Computed values

Crystal  Symmetry  Method  Result
La2Rh4Sb3As  P-4m2  DFT-r2SCAN  fractional change in magnetic moment per fractional change in volume 2.02
FeNi2ZnN  P4/mmm  DFT-r2SCAN  fractional change in magnetic moment per fractional change in volume 0.96; B 195 GPa
Y8CN3  R-3m  r2SCAN+rVV10  fractional change in magnetic moment per fractional change in volume 5.10; B 73.4 GPa
V3S2  I4/mmm  r2SCAN+rVV10  fractional change in magnetic moment per fractional change in volume 2.05; B 46.3 GPa